Simulation summary

r2SCAN meta-GGA run on AgIn₈Bi₂ in C2/m finished: mean Bader basin volume (Ag) = 23.7 Å³, mean Bader basin volume (In) = 26.4 Å³, mean Bader basin volume (Bi) = 34.2 Å³
r2SCAN meta-GGA run on Cu2C3S3 in P-1, at 300 K finished: cubic forces at classical thermal displacements percent of harmonic = 13, four phonon percent of heat carrying phonons scattering = 19, tunnelling percent of conductivity = 25
r2SCAN meta-GGA run on MgSnCl₆ in R3̄ finished: lowest optical phonon at the zone centre (negative if imaginary) = 95.20 cm⁻¹
r2SCAN meta-GGA run on CaCu₂ in Imma finished: interband ε2 (3 eV) = 7.7, interband ε2 (5 eV) = 3.7
HSE06 hybrid DFT run on GeAs₄Se₇ in P3̄m1, (0001) face, Se termination above As, Se and As, from the bulk band edges finished: surface electron affinity = 4.59 eV
DFT (PBEsol) run on Ca₃Rh₂Ga₃ in Pnma finished: root mean square Fermi speed = 0.24 ×10⁶ m/s, coupling weighted logarithmic mean phonon energy = 10 meV, coupling weighted root mean square phonon energy = 14 meV, lambda times mean square phonon energy = 81 meV², phonon energy below which half of lambda lies = 11 meV, highest phonon energy = 30 meV
HSE03 run on TiNb₄C₄ in I4/m, uniaxial [110] strain of +1% finished: density of states within about 0.2 eV of the Fermi level = 0.397 states/eV per atom
r2SCAN+rVV10 run on C₂₂H₄₀N₄ in P1̄ finished: volume = 7.7 Å³/atom